Simulation summary

We ran CHGNet 0.3.0 (machine-learned potential) on Sr2NbTiO6 (space group P4/mmm, no. 123) and found that its unit-cell volume is 130.2 Å³ and its number of atoms in the cell is 10.
We ran MACE-MPA-0+D3(BJ) (machine-learned potential) on InGaTe3 (space group Cmc21, no. 36) and found that its unit-cell volume is 617.9 Å³ and its number of atoms in the cell is 20.
We ran r2SCAN meta-GGA on MgAg2Cd (space group Fm-3m) and found that its unit-cell volume is 292.2 Å³ and its number of formula units Z is 4.
When HfIn (space group P4/mmm, no. 123) is calculated with r2SCAN meta-GGA, the unit-cell volume (2 atoms) is 42.68 Å³ and the volume per atom is 21.34 Å³.
When NaLi2LaBi2 (space group P-3m1, no. 164) is calculated with PET-OMAD-S (machine-learned potential), the unit-cell volume is 152.0 Å³ and the number of formula units Z is 1.
We ran r2SCAN meta-GGA on Rh7Sn3B2 (space group Cmmm, no. 65) and found that its unit-cell volume is 345.8 Å³ and its number of atoms in the cell is 24.
We ran HSE06 hybrid DFT on MgYIr2Ga2 (space group P-3m1, no. 164) and found that its unit-cell volume (Z = 1) is 105.2 Å³.
We ran r2SCAN meta-GGA on CaPd6Zn5 (space group Cmmm) and found that its unit-cell volume (Z = 2) is 359.0 Å³.
When Cu3AsS4 (space group P-43m) is calculated with MS-B86bl, the unit-cell volume (8 atoms) is 148.3 Å³ and the volume per atom is 18.54 Å³.
We ran PBE+D3(BJ) on ZrSnS3Se (space group P3m1, no. 156) and found that its unit-cell volume is 135.4 Å³ and its number of atoms in the cell is 6.
When AlY2Sc (space group P4/mmm, no. 123) is calculated with HSE06 hybrid DFT, the unit-cell volume is 106.7 Å³, the number of atoms in the cell is 4 and the volume per atom is 26.69 Å³.
When Rb2N2F (space group C2/m, no. 12) is calculated with r2SCAN meta-GGA, the unit-cell volume (10 atoms) is 218.6 Å³.
We ran MACE-MPA-0 (machine-learned potential) on NaCrSe2 (space group R-3m, no. 166) and found that its unit-cell volume (hexagonal axes, Z = 3) is 255.2 Å³ and its volume per atom is 21.27 Å³.
When TiRhAs (space group P-62m, no. 189) is calculated with DFT (PBEsol), the unit-cell volume (9 atoms) is 132.5 Å³ and the volume per atom is 14.72 Å³.
We ran DFT (PBEsol) on Rb2Ir2Pt2GeSiAs2 (space group C2, no. 5) and found that its unit-cell volume (20 atoms) is 446.4 Å³ and its volume per atom is 22.32 Å³.
We ran r2SCAN meta-GGA on LiRaFeF6 (space group P312, no. 149) and found that its unit-cell volume (9 atoms) is 138.0 Å³ and its volume per atom is 15.33 Å³.
When SiGeS4 (space group P21) is calculated with r2SCAN+D3(BJ), the unit-cell volume (12 atoms) is 282.9 Å³ and the volume per atom is 23.58 Å³.
We ran PET-OMat-S (machine-learned potential) on BaMgPH (space group P3m1, no. 156) and found that its unit-cell volume is 86.18 Å³ and its number of atoms in the cell is 4.
When ZrPt2Zn3 (space group P6/mmm, no. 191) is calculated with r2SCAN meta-GGA, the unit-cell volume is 96.06 Å³ and the number of atoms in the cell is 6.
When orthorhombic Cu2GeSe3 (space group Imm2) is calculated with PET-OMat-S (machine-learned potential), the unit-cell volume is 267.8 Å³ and the number of atoms in the cell is 12.
When Cs3NiO2(CO3) (space group P-1, no. 2) is calculated with r2SCAN+U, the unit-cell volume is 439.4 Å³, the number of formula units Z is 2 and the volume per atom is 21.97 Å³.
When wurtzite HgSe is calculated with Stillinger-Weber (force field), the unit-cell volume is 112.6 Å³ and the number of formula units Z is 2.
When Hg2CdZnS4 (space group I-42m, no. 121) is calculated with r2SCAN+rVV10, the unit-cell volume (16 atoms) is 379.4 Å³.
When KTP-type KTiO(AsO4) is calculated with revPBE, the unit-cell volume is 1000 Å³ and the number of formula units Z is 8.